low-temperature tetragonal La2NiO4; r2SCAN+U; electric field gradient V_zz at La -14.9 ×10²¹ V/m²; (V_xx − V_yy)/V_zz at the La site 0.28; magnitude of the La quadrupole coupling constant 74.1 MHz; highest zero-field quadrupole resonance frequency of the La nuclei 15.8 MHz; electric field gradient V_zz at Ni 10.1 ×10²¹ V/m²; (V_xx − V_yy)/V_zz at the Ni site 0.08
K2RaNb2O7 (I4/mmm); r²SCAN; electric field gradient V_zz at Nb -5.06 ×10²¹ V/m²; (V_xx − V_yy)/V_zz at the Nb site 0.00; magnitude of the Nb quadrupole coupling constant 39.2 MHz; highest zero-field quadrupole resonance frequency of the Nb nuclei 6.53 MHz
AgNb2Ni9 (P4/mmm); r²SCAN; electric field gradient V_zz at Nb 0.57 ×10²¹ V/m²; (V_xx − V_yy)/V_zz at the Nb site 0.00; magnitude of the Nb quadrupole coupling constant 4.40 MHz; highest zero-field quadrupole resonance frequency of the Nb nuclei 0.733 MHz
weberite-type Dy3O7Ta (C2221); r²SCAN; electric field gradient V_zz at Ta 29.6 ×10²¹ V/m²; (V_xx − V_yy)/V_zz at the Ta site 0.04; magnitude of the Ta quadrupole coupling constant 2270 MHz; highest zero-field quadrupole resonance frequency of the Ta nuclei 486 MHz
La2PaRb2S6 (C2/m); r2SCAN+rVV10; electric field gradient V_zz at Rb -4.20 ×10²¹ V/m²; (V_xx − V_yy)/V_zz at the Rb site 0.14; magnitude of the Rb quadrupole coupling constant 13.6 MHz; highest zero-field quadrupole resonance frequency of the Rb nuclei 6.80 MHz; electric field gradient V_zz at La 8.10 ×10²¹ V/m²; (V_xx − V_yy)/V_zz at the La site 0.03
Rb5OIBr2 (Immm); r2SCAN+rVV10; electric field gradient V_zz at O -1.70 ×10²¹ V/m²; (V_xx − V_yy)/V_zz at the O site 0.51; magnitude of the O quadrupole coupling constant 1.05 MHz; highest zero-field quadrupole resonance frequency of the O nuclei 0.302 MHz; electric field gradient V_zz at I 3.63 ×10²¹ V/m²; (V_xx − V_yy)/V_zz at the I site 0.32
NSScZr (R3m); r²SCAN; electric field gradient V_zz at S 2.55 ×10²¹ V/m²; (V_xx − V_yy)/V_zz at the S site 0.00; magnitude of the S quadrupole coupling constant 4.28 MHz; highest zero-field quadrupole resonance frequency of the S nuclei 2.14 MHz
Cl6Mg2V (C2/m); r2SCAN+U+rVV10; electric field gradient V_zz at Mg 0.23 ×10²¹ V/m²; (V_xx − V_yy)/V_zz at the Mg site 0.07; magnitude of the Mg quadrupole coupling constant 1.11 MHz; highest zero-field quadrupole resonance frequency of the Mg nuclei 0.332 MHz; electric field gradient V_zz at V -0.23 ×10²¹ V/m²; (V_xx − V_yy)/V_zz at the V site 0.09
CaPd8Sc3 (R3m); r²SCAN; electric field gradient V_zz at Ca 0.12 ×10²¹ V/m²; (V_xx − V_yy)/V_zz at the Ca site 0.00; magnitude of the Ca quadrupole coupling constant 0.119 MHz; highest zero-field quadrupole resonance frequency of the Ca nuclei 0.025 MHz
TlSe-type In0.5Ga0.5Se; r2SCAN+rVV10; electric field gradient V_zz at In -3.29 ×10²¹ V/m²; (V_xx − V_yy)/V_zz at the In site 0.00; magnitude of the In quadrupole coupling constant 61.3 MHz; highest zero-field quadrupole resonance frequency of the In nuclei 10.2 MHz; electric field gradient V_zz at Ga -1.31 ×10²¹ V/m²; (V_xx − V_yy)/V_zz at the Ga site 0.00
F6GaRbSr (P312); r²SCAN; electric field gradient V_zz at Rb -1.63 ×10²¹ V/m²; (V_xx − V_yy)/V_zz at the Rb site 0.00; magnitude of the Rb quadrupole coupling constant 5.26 MHz; highest zero-field quadrupole resonance frequency of the Rb nuclei 2.63 MHz; electric field gradient V_zz at Sr 9.55 ×10²¹ V/m²; (V_xx − V_yy)/V_zz at the Sr site 0.00
Cu3Ga4InY2 (P-4m2); r²SCAN; electric field gradient V_zz at Y 4.85 ×10²¹ V/m²; (V_xx − V_yy)/V_zz at the Y site 0.24; electric field gradient V_zz at In -3.87 ×10²¹ V/m²; (V_xx − V_yy)/V_zz at the In site 0.00; magnitude of the In quadrupole coupling constant 72.2 MHz; highest zero-field quadrupole resonance frequency of the In nuclei 12.0 MHz